| crystal | symmetry | functional | result |
|---|---|---|---|
| Ca3Au2Bi2 | Cmmm | r2SCAN+rVV10 | magnetic moment per formula unit 0.00 μB |
| cubic BaVO3 | - | r2SCAN+rVV10 | net moment per formula unit 1.0 μB |